Q: What does r²SCAN give for erbium chloride (No. 167)?
A: The volume of the conventional unit cell (hexagonal axes, 24 atoms) is 662.2 Å³.

Q: What does r²SCAN give for AlIn3P4 (Cmce)?
A: The unit cell volume is 639.7 Å³ and the number of formula units Z is 4.

Q: What does EAM (force field) give for TiPt (No. 11) (remark: doubtful)?
A: The cell volume is 64.88 Å³ and the number of atoms in the cell is 4.

Q: What does PET-OMAD-S+D3(BJ) (machine-learned potential) give for C16H11IO (No. 1)?
A: The cell volume V (Z = 1) is 298.8 Å³.

Q: What does r²SCAN give for Li2V2Mo3S10 (No. 63)?
A: The cell volume V is 1174 Å³, the number of formula units Z is 4 and the volume per atom is 17.26 Å³.

Task: estimate the r²SCAN result for YZrTiNi9 (No. 160).
Answer: volume of the unit cell (hexagonal axes, 36 atoms) 468.1 Å³

Task: estimate the HSE06 result for BaTlS6I (P-6m2).
Answer: unit cell volume (Z = 1) 302.6 Å³

Q: What does r²SCAN give for Nb8Si (P4bm)?
A: The conventional cell volume (72 atoms) is 1267 Å³.

Q: What does LDA give for ScRhGeAl4 (No. 123)?
A: The unit cell volume is 113.7 Å³, the number of formula units Z is 1 and the volume per atom is 16.25 Å³.

Task: estimate the PET-OMat-S (machine-learned potential) result for KScO2 (R3m).
Answer: volume of the conventional unit cell (hexagonal axes) 169.7 Å³ and number of formula units Z 3

Q: What does r²SCAN give for Tb(SO3)F (P21/m)?
A: The cell volume V (Z = 2) is 195.0 Å³ and the volume per atom is 16.25 Å³.

Task: estimate the PBE result for ordered W1.5Mo0.5Ru (No. 38).
Answer: unit cell volume (12 atoms) 185.7 Å³

Q: What does r²SCAN give for BaAg2GeSSe3 (No. 1)?
A: The unit cell volume (Z = 1) is 210.4 Å³.

Task: estimate the PBEsol result for ZnAlPSe (R3m).
Answer: unit cell volume (hexagonal axes) 254.8 Å³ and number of formula units Z 3

Q: What does r²SCAN give for NaCaYF6 (No. 143)?
A: The volume of the conventional unit cell (Z = 1) is 109.0 Å³.

Task: estimate the PET-OMAD-S (machine-learned potential) result for Nb2CSi (R-3m).
Answer: cell volume (hexagonal axes) 166.7 Å³ and number of atoms in the cell 12